Calculated properties

- TiNb10Cu in P4/nmm: r2SCAN meta-GGA total magnetic moment 0.00 μB per formula unit
- PaOs3B in Pm-3m: r2SCAN meta-GGA total magnetic moment 0.00 μB/formula unit
- Gd3Ga5O12 in Ia-3d: RPBE (remark: in its own antiferromagnetic order) magnetic moment 0.00 μB/formula unit
- Hf3As2Te2 in R-3m: r2SCAN+rVV10 magnetic moment 0.00 μB per formula unit